{"compound": "orthorhombic In₂GaP₂As", "space_group": "Imm2, #44", "method": "PET-OMAD-S (machine-learned potential)", "cell volume V [Å³]": 293.2, "number of atoms in the cell": 12}
{"compound": "monoclinic Sc₄N₂Se₃", "space_group": "C2/m, #12", "method": "r2SCAN", "cell volume V [Å³]": 343.3, "number of atoms in the cell": 18, "volume per atom [Å³]": 19.07}
{"compound": "TaCrCo", "space_group": "Amm2", "method": "r2SCAN", "cell volume V (Z = 8) [Å³]": 316.8}
{"compound": "Nb2Mo5Co", "space_group": "Pmmm", "method": "HISS", "cell volume V (8 atoms) [Å³]": 123.9}